zinc-blende aluminium phosphide, carriers: holes by HSE06 => HSE06 hole effective mass along the lightest direction 0.69 m₀, largest eigenvalue of the HSE06 hole effective mass tensor 0.69 m₀, assured HSE06 hole DOS effective mass 1.58 m₀, hole Fermi surface complexity factor (HSE06) 3.5, assured hole Fermi surface complexity factor (HSE06) 3.5, minimum vertical separation between the two highest valence bands near the VBM (HSE06) 0.00 eV